## MgBeMn2Te4 (Cm)
DFT (r2SCAN) results
hole effective mass (harmonic mean over directions): 0.783 mₑ
highest spin moment of any atom: 4.353 μB